Computed values

CaLa11In8Ga12O48 (F222) / r2SCANh (remark: the magnetic order is undecided) / total magnetic moment per formula unit: 1.00 μB
NaO28STi7V7 (P1, triclinic) / DFT-HSE06 / total spin moment: 10.00 μB per formula unit
C11H9O10 (R-3) / DFT-r2SCAN / magnetic moment: 0.00 μB per formula unit
MgGeIrO6 (P-31c) / DFT-r2SCAN / magnetic moment per formula unit: 0.00 μB
K2AuSb (Cmcm) / DFT-PBEsol / total magnetic moment: 0.00 μB/formula unit
F3NaSn (R-3, rhombohedral) / rev-vdW-DF2 / magnetic moment per formula unit: 0.00 μB
GeMnTa (P-62m, hexagonal) / DFT-r2SCAN (remark: the magnetic order is undecided) / magnetic moment: 0.8 μB per formula unit
Cu2FeGaTe4 (I-4, tetragonal) / DFT-HSE06 (remark: other calculations of this phase find no net moment) / net moment per formula unit: 3.00 μB
MgV2O4 (P-1) / r2SCAN+U / total magnetic moment: 0.00 μB per formula unit
As4Nb3 (P63/mmc, hexagonal) / r2SCAN+rVV10 / net magnetic moment: 0.00 μB per formula unit
Co6FeNiPt2 (Amm2, orthorhombic) / GAM (remark: another spin order may be lower) / net moment per formula unit: 14.85 μB
O3W (P63/m, hexagonal) / r2SCAN+U / total magnetic moment per formula unit: 0.00 μB
S6Te2V3W (P3m1, trigonal) / HSE12s (remark: another spin order may be lower) / total magnetic moment per formula unit: 3.13 μB
MgO6SrTe2 (Pnma, orthorhombic) / DFT-r2SCAN / magnetic moment: 0.00 μB per formula unit
Co4CuGa5 (P4/mmm) / DFT-HSE06 (remark: other calculations of this phase find no net moment) / total magnetic moment per formula unit: 3.48 μB
La9ScMg2 (P4/mmm) / DFT-r2SCAN / magnetic moment: 0.00 μB per formula unit